In3AlNSb3 in Amm2, +1.5% [010]/[001] shear strain | DFT (PBEsol) | lowest zone-center optical phonon frequency (negative if imaginary): 33.24 cm^-1
Sc3Co2Ga in P4/mmm | PET-OMat-S (machine-learned potential) | lowest zone-center optical phonon frequency (negative if imaginary): 96.84 cm^-1
LaAuSO2 in P21, (001) in-plane biaxial strain of -1.2% | r2SCAN meta-GGA | lowest zone-center optical phonon frequency (negative if imaginary): 45.27 cm^-1
GdOH in P4/nmm | HSE06 hybrid DFT | lowest zone-center optical phonon frequency (negative if imaginary): 107.0 cm^-1
Li4CuNI2 in Immm | r2SCAN meta-GGA | lowest zone-center optical phonon frequency (negative if imaginary): 55.20 cm^-1
BaYZn in P4/mmm | DFT (PBEsol) | lowest zone-center optical phonon frequency (negative if imaginary): 40.09 cm^-1
IrRhAgGa in F-43m, same cell size and shape as IrRhZnGa | r2SCAN meta-GGA | lowest zone-center optical phonon frequency (negative if imaginary): 164.0 cm^-1
Fe2PdCo6 in C2/m | SevenNet-0 (machine-learned potential) | lowest zone-center optical phonon frequency (negative if imaginary): 81.11 cm^-1
MgZrIrCo in F-43m | MACE-MPA-0 (machine-learned potential) | lowest zone-center optical phonon frequency (negative if imaginary): 164.8 cm^-1
Ti3Mo2Ni in P4/mmm | PET-OMat-S (machine-learned potential) | lowest zone-center optical phonon frequency (negative if imaginary): 60.15 cm^-1
CN2OS2 in P212121 | r2SCAN+D3(BJ) | lowest zone-center optical phonon frequency (negative if imaginary): 43.57 cm^-1
TaCu2In in Fm-3m, +1% biaxial strain in the (110) plane | r2SCAN meta-GGA | lowest zone-center optical phonon frequency (negative if imaginary): 130.8 cm^-1
LuScTi4Co6 in I4/mmm, external pressure of 5 GPa | MACE-MPA-0 (machine-learned potential) | lowest zone-center optical phonon frequency (negative if imaginary): 79.53 cm^-1
CoSi in Pnma | GFN1-xTB (tight binding) (remark: doubtful: it relaxed to a cell whose proportions differ from the given one's by over 8%) | lowest zone-center optical phonon frequency (negative if imaginary): 118.8 cm^-1
Ta3Ir2NiZnAl2 in Amm2 | MACE-MPA-0 (machine-learned potential) | lowest zone-center optical phonon frequency (negative if imaginary): 68.19 cm^-1
Cd2HgS2Te in Imm2 | HSE06 hybrid DFT | lowest zone-center optical phonon frequency (negative if imaginary): 33.61 cm^-1
V2CSe2 in R-3m | rVV10 | lowest zone-center optical phonon frequency (negative if imaginary): 102.1 cm^-1
NbVAu8 in Cmmm | PET-OMat-S (machine-learned potential) | lowest zone-center optical phonon frequency (negative if imaginary): 39.21 cm^-1
In4SbSe3 in I4/mmm | PET-MAD-S 1.6 (machine-learned potential) | lowest zone-center optical phonon frequency (negative if imaginary): 34.55 cm^-1
Sc5Bi4Se in I4/mmm | SevenNet-0 (machine-learned potential) | lowest zone-center optical phonon frequency (negative if imaginary): 20.28 cm^-1
ilmenite-type LiNbO3 in R-3, +0.5% biaxial strain in the (0001) plane | r2SCAN meta-GGA | lowest zone-center optical phonon frequency (negative if imaginary): 172.8 cm^-1 | average high-frequency dielectric constant: 4.149 | directionally averaged long-wavelength refractive index: 2.037 | birefringence (ne − no): -0.391 [observed: unstrained LiNbO3 (R3c): electronic permittivity = 4.5 (single crystal, at 1060 nm, square of refractive index at 1.06 um), size of the birefringence = 0.086 (single crystal, at 633 nm); unstrained LiNbO3 (trigonal, R3c): refractive index = 2.286 (at 633 nm)]
KBi2NbO6 in C2/m | MACE-MPA-0 (machine-learned potential) | lowest zone-center optical phonon frequency (negative if imaginary): -38.51 cm^-1
SrAu2In in R-3m | HSE06 hybrid DFT | lowest zone-center optical phonon frequency (negative if imaginary): 51.12 cm^-1
BaHgAsH in P4/nmm | HSE06 hybrid DFT (remark: doubtful: it relaxed to a cell whose proportions differ from the given one's by over 8%) | lowest zone-center optical phonon frequency (negative if imaginary): -34.83 cm^-1